tetragonal beta-Bi$_2$O$_3$ by PBEsol → unit cell volume 337.1 Å³, number of formula units Z 4
rock-salt HfB by r²SCAN → unit cell volume (Z = 4) 112.3 Å³